Formula  Symmetry  Method  Remark  E_form [eV/atom]
C₁₈H₁₄N₂O₂S₂  P2₁/c  r2SCAN+D3(BJ)  -  -0.11
AlBNSb  P3m1  r2SCAN  doubtful: it includes the strain energy of another functional's geometry  0.11
VWRh₂  P4/mmm  r2SCAN  -  -0.27
TiNbPdCu  P4mm  r2SCAN  -  -0.26